Simulation summary

| formula | space group | functional | unit cell volume (4 atoms) [Å³] |
|---|---|---|---|
| intermetallic Nb₂TaMo | Pmmm, orthorhombic | vdW-DF2 | 74.14 |